arsenic (As) (P-3m1)
functional: r2SCAN+rVV10
unit-cell volume: 50.52 Å³
number of atoms in the cell: 2

InAl2NAs2 (P3m1)
functional: DFT (r2SCAN)
unit cell volume: 120.8 Å³
number of formula units Z: 1